At the a learned potential, harmonic, on a structure that the potential relaxed and DFT didn't level, tetragonal HfTa2Ge2 [P4/mbm, no. 127] (element: Ge) shows an upper edge divided by lower edge of the lowest-frequency gap in the phonon spectrum computed with a machine-learning force field (1 without a gap) of 1.14, a zero-point vibrational energy (ZPVE) from a machine-learning interatomic potential of 30.9 meV/atom, a vibrational contribution to the entropy at T = 298 K (ML potential) of 166.0 J/(mol K), a centroid of the Ge partial VDOS from a machine-learned force field (MLFF) of 217 cm^-1 and an rms displacement of Ge along one axis at 298 K from a machine-learned potential of 0.060 Å.